BaCaF₇V (P2₁/c, No. 14) by hybrid DFT (HSE06) => largest absolute integrated magnetization in any V atomic sphere 1.51 μ_B
Ca₂O₈Pt₃ (R3̄m, No. 166), O monovacancy (V_O), Wyckoff site 6c, atomic coordinates 0, 0, 0.1 by r2SCAN with HSE06 band edges (remark: further charges may be stable) => (0/-1) defect level above the top of the valence band 1.63 eV, (0/-1) defect level below the bottom of the conduction band 1.28 eV, (-1/-2) defect level above the top of the valence band 2.05 eV, (-1/-2) defect level below the bottom of the conduction band 0.87 eV
IrV2O5 (Pmn21) by r2SCAN+U => formation energy -1.99 eV/atom
C₁₄H₁₇N₃O₅ (P1̄, No. 2) by r2SCAN+rVV10 => hole effective mass at 29° from [101] 21 mₑ, hole effective mass at 12° from [101̄] 26 mₑ